Simulation summary

When tetragonal Na2CaV4O12 in P4/nbm (evaluated at temperature T = 300 K) is calculated with DFT (r2SCAN), the κ_lat (a axis) is 2.1 W/m-K, the κ_L along b is 2.1 W/m-K and the c-axis lattice thermal conductivity is 2.1 W/m-K.
We ran DFT (r2SCAN) on hexagonal U5Ge4 in P63/mcm and found that its density of states at the Fermi level is 0.85 per eV per atom.
We ran hybrid DFT (HSE06) on O vacancy in amorphous HfAl2O5 (mean over sites) (remark: this method failed its lab check; a learned potential made the glass) and found that its (2+/1+) defect level above the top of the valence band is 4.35 eV, its (2+/1+) defect level below the bottom of the conduction band is 1.38 eV, its (1+/0) defect level above the top of the valence band is 4.18 eV, its (1+/0) defect level below the bottom of the conduction band is 1.55 eV, its (0/1-) defect level above the top of the valence band is 5.16 eV and its (0/1-) defect level below the bottom of the conduction band is 0.57 eV.
When electrons in InMo3Se3 in P63/m is calculated with r2SCAN + spin-orbit coupling (remark: The undoped crystal's own electrons and holes change the coefficient by 10 μV/K or more up to 10²⁰ per cm³ at 300 K, up to 10²⁰ at 600 K and up to 10²¹ at 900 K, and the second set's often at heavier doping and lower temperature too. Those values, of which some even have their sign reversed, hang on the overlap, and on giving electrons and holes the same relaxation time. r2SCAN can close a real gap. HSE06 gives these bands no gap), the Seebeck coefficient (1e+19 cm⁻³ doping, 600 K) is 1 uV/K and the Seebeck coefficient (1e+21 cm⁻³ doping, 600 K) is -17 uV/K.
We ran DFT-PBEsol on FeCu4S4 in I-42m (+3% uniaxial strain along [001], other dimensions held) and found that its net spin moment is 0.44 μ_B/atom.
When rhombohedral BaV2As2O11 in R-3m is calculated with DFT (r2SCAN), the lowest zone-center optical phonon frequency (negative if imaginary) is -510.1 cm^-1.
We ran MACE-MPA-0 (machine-learned potential) on hexagonal MgRuAs in P-62m (remark: without LO-TO splitting) and found that its top zone-centre optical mode is 259 cm^-1.
When trigonal Fe7Ni2 in P-3m1 is calculated with r2SCAN + spin-orbit coupling, the local orbital moment on Ni for spin quantisation along the c axis is 0.066 μB and the local orbital moment on Ni for spin quantisation along the a axis is 0.064 μB.
We ran G0W0 from r2SCAN on orthorhombic Sr2SnSe5 in P21212 (structure from r2SCAN with the rVV10 vdW correction) and found that its calculated bandgap is 2.06 eV.
We ran r2SCAN+rVV10 on Cs2KCa2Cl7 in I4/mmm and found that its energy above the convex hull is 42 meV atom⁻¹, its atomisation energy per atom is 3.92 eV/atom and its calculated density is 2.69 g/cm3.
When cubic La3Ni6Al2 in Im-3m is calculated with DFT (r2SCAN), the formation energy from the elements is -0.38 eV/atom.
We ran r2SCAN+U+rVV10 shifted to the HSE06 gap on monoclinic AgFe2Br8 in C2/m and found that its calculated offset of the absorption onset above the band gap is 0.14 eV, its threshold energy for direct absorption of 10 per micrometer is 1.01 eV, its α_dir(589 nm) is 12 per μm and its ideal solar cell efficiency for a 0.5 μm thick absorber with direct absorption only is 22.8 %.